Simulation summary

When Al$_{3}$YC$_{3}$ (space group P6$_{3}$/mmc) is calculated with r²SCAN + spin-orbit coupling (remark: The undoped crystal's own electrons and holes change the coefficient by 10 μV/K or more up to 10¹⁸ per cm³ at 300 K, up to 10¹⁹ at 600 K and up to 10²⁰ at 900 K, and the second set's often at heavier doping and lower temperature too. Those values, of which some even have their sign reversed, hang on the gap, and on giving electrons and holes the same relaxation time. r2SCAN usually makes a gap too narrow. HSE06 gives these bands a gap of 0.60 eV), the undoped Seebeck coefficient (a, 300 K) is -375 μV/K, the undoped Seebeck coefficient (a, 600 K) is -266 μV/K, the undoped Seebeck coefficient (a, 900 K) is -217 μV/K, the undoped Seebeck coefficient (c, 300 K) is 300 μV/K and the undoped Seebeck coefficient (c, 600 K) is 177 μV/K. We ran HSE06 + spin-orbit coupling on InZnAgTe$_{3}$ (space group Cm) and found that its undoped Seebeck coefficient (best conducting, 600 K) is -164 μV/K, its undoped Seebeck coefficient (best conducting, 900 K) is -114 μV/K, its undoped Seebeck coefficient (second, 600 K) is -552 μV/K, its undoped Seebeck coefficient (second, 900 K) is -377 μV/K, its undoped Seebeck coefficient (third, 600 K) is -738 μV/K and its undoped Seebeck coefficient (third, 900 K) is -513 μV/K. When AlGa$_{2}$Te$_{3}$ (space group C2/m) is calculated with HSE06 + spin-orbit coupling, the undoped Seebeck coefficient (best conducting, 900 K) is -333 μV/K, the undoped Seebeck coefficient (second, 900 K) is 578 μV/K and the undoped Seebeck coefficient (third, 900 K) is -874 μV/K. We ran r²SCAN + spin-orbit coupling on Ca$_{2}$Ba$_{2}$Sb$_{2}$S (space group I4/mmm) (remark: The undoped crystal's own electrons and holes change the coefficient by 10 μV/K or more up to 10¹⁸ per cm³ at 900 K, and the second set's often at heavier doping and lower temperature too. Those values hang on the gap, and on giving electrons and holes the same relaxation time. r2SCAN usually makes a gap too narrow. HSE06 gives these bands a gap of 0.88 eV) and found that its undoped Seebeck coefficient (a, 600 K) is -157 μV/K, its undoped Seebeck coefficient (a, 900 K) is -148 μV/K and its undoped Seebeck coefficient (c, 900 K) is 191 μV/K.